formula & space group & functional & average volume per atom [Å^3/atom] \\
\hline
TiNi$_3$Li$_2$ & P4/mmm & DFT-LDA & 11.1 \\